DFT results

When Ga4B2P4SbAs in C222 is calculated with r2SCAN, the mh* (harmonic average over directions) is 0.221 m0 and the formation energy referenced to the I-4m2 phases of Ga2BP2As and Ga2BP2Sb is 5.896 meV/atom.

We ran r2SCAN on diphosphorus pentaselenide in Fdd2 and found that its mh* (harmonic average over directions) is 1.476 m0.

When ordered Sn0.5Si0.5O2 in P6_3 is calculated with r2SCAN, the mh* (harmonic average over directions) is 3.035 m0 and the maximum phonon frequency at Γ (simulation cell) is 1154 cm-1.

When BeCN2 in I-42d (+1.5% biaxial strain in (001), no Poisson relaxation) is calculated with mBEEF, the mh* (harmonic average over directions) is 1.871 m0, the energy relative to the unstrained structure is 1.464 meV/atom and the average in-plane normal stress (+ tensile, − compressive) is 2.561 GPa.

When AuGaS2 in I-42m is calculated with r2SCAN, the mh* (harmonic average over directions) is 0.663 m0 and the maximum phonon frequency at Γ (simulation cell) is 385.8 cm-1.

When HfSnS4 in P-3m1 is calculated with rVV10 (remark: doubtful), the mh* (harmonic average over directions) is 1.391 m0.

We ran N12 on NaLaZr2O6 in C2/c (remark: doubtful) and found that its mh* (harmonic average over directions) is 6.484 m0.

We ran r2SCAN on NaScCu2Cl6 in R-3 (remark: doubtful) and found that its mh* (harmonic average over directions) is 3.346 m0.

When YCuS2 in P2/m is calculated with r2SCAN+D3(BJ), the mh* (harmonic average over directions) is 0.538 m0.

When Na3VS3Se in R3m is calculated with r2SCAN (remark: doubtful), the mh* (harmonic average over directions) is 5.014 m0.

We ran LDA on ordered CaAl0.5Ga0.5SbO5 in C2 (remark: doubtful) and found that its mh* (harmonic average over directions) is 2.200 m0.

We ran LDA on MgBeSi2As4 in I-4 (-3% biaxial strain in (001), no Poisson relaxation) and found that its mh* (harmonic average over directions) is 0.251 m0, its energy relative to the unstrained structure is 20.88 meV/atom and its average in-plane normal stress (+ tensile, − compressive) is -5.678 GPa.